Simulation summary

Crystal & Symmetry & Theory & Remark & Net moment per formula unit [μB] \\
\hline
Na3CrI6 & P-31c, trigonal & GGA-PBEsol & another spin order may be lower & 3.0 \\
MoTeSe & Cm & r²SCAN+rVV10 & - & 0.00 \\
Nd3SbO7 & Cmcm, orthorhombic & r²SCANh & 4f moments left out & 0.00 \\
Fe3Pt2Ni3 & P-4m2, tetragonal & GGA-PBE & another spin order may be lower & 11.36 \\
Mn4Pt3Ni & P4/mmm & r²SCAN & other calculations of this phase find no net moment & 18.22 \\
Mo2NiB2 & Immm & r²SCAN & - & 0.00 \\
AlZr6N4 & Cmcm & r²SCAN & - & 0.00 \\
CoNi & Pnma, orthorhombic & r²SCAN & - & 2.6 \\
Li4Co3CrO8 & R-3m, rhombohedral & r²SCAN+U & - & 0.00 \\
CoFe & P4/nmm, tetragonal & r²SCAN & - & 4.42 \\
BaYCuFeO5 & P4mm, tetragonal & r²SCAN+U & - & 0.00 \\
Na2As & I4/mcm, tetragonal & r²SCAN & - & 0.00 \\
Ni2FeF6 & P4_2/mnm, tetragonal & r²SCAN+U & - & 0.00 \\
LiFeS2 & C2/m, monoclinic & HSE & not the ground state & 0.00 \\
Lu3Y2P4 & P-3m1, trigonal & GGA-PBE & - & 0.50 \\
HfFeNi4 & R3m, rhombohedral & GGA-PBEsol & another spin order may be lower & 3.64 \\